r²SCAN+rVV10 run on K3NbS4(001) surface (Pnma), terminated by S over 2 K finished: γ_surf = 0.32 J/m2